First-principles data

Zr8Co3Cu (C222) | EAM (force field) | cell volume 435.4 Å³ | number of atoms in the cell 24 | volume per atom 18.14 Å³
V14PdIr (Pm-3m) | MACE-MPA-0 (machine-learned potential) | cell volume (Z = 1) 216.4 Å³
CuIO2Sr2 (R-3m) | PBEsol | cell volume (hexagonal axes, Z = 3) 420.5 Å³
NaSnP (sodium tin phosphide) (P63mc) | PET-OMAD-S (machine-learned potential) | cell volume (6 atoms) 149.9 Å³ | volume per atom 24.98 Å³
Ta-Ti-Pt compound TaTiPt2 (P4/mmm) | TM | cell volume 64.25 Å³ | number of formula units Z 1
Ga3BN2Sb2 (Pm) | rVV10 | cell volume (Z = 1) 143.3 Å³
CSi7 (R3m) | PBE | cell volume (hexagonal axes, Z = 3) 429.1 Å³
Mo4Si (molybdenum silicide) (P-4m2) | r2SCAN | cell volume 594.0 Å³ | number of formula units Z 8 | volume per atom 14.85 Å³
BrIMn (P21/c) | r2SCAN+U+rVV10 | cell volume (Z = 4) 370.2 Å³
K2Li4UO6 (P-3m1) | r2SCAN+D3(BJ)-ATM | cell volume (13 atoms) 173.1 Å³
hexagonal Na3Sb (P63/mmc) | optB88-vdW | cell volume (8 atoms) 236.0 Å³
pyrite-type nickel disulfide | PBEsol | cell volume 168.3 Å³ | number of atoms in the cell 12
CrPt5 (P-62m) | SevenNet-l3i5 (machine-learned potential) (remark: not the ground state) | cell volume (Z = 1) 91.61 Å³
Y-Au-Ag-Ga compound YAu2AgGa2 (P-3m1) | r2SCAN | cell volume 114.2 Å³ | number of atoms in the cell 6 | volume per atom 19.03 Å³
orthorhombic zinc germanium nitride (Pna21) | PET-OMat-S+D3(BJ) (machine-learned potential) | cell volume 183.6 Å³ | number of atoms in the cell 16 | volume per atom 11.47 Å³
KLa4Te5 (R-3m) | r2SCAN+rVV10 | cell volume (hexagonal axes, Z = 3) 1063 Å³ | volume per atom 35.43 Å³